Simulation summary

Fr₄Br₃I in Cmmm, #65 was studied in LC-ωPBE, where its unit cell volume equals 871.6 Å³ and its number of formula units Z equals 2.
SrCrCoPdP₃ in Pnma, #62 was studied in r2SCAN, where its volume of the unit cell (Z = 4) equals 465.6 Å³.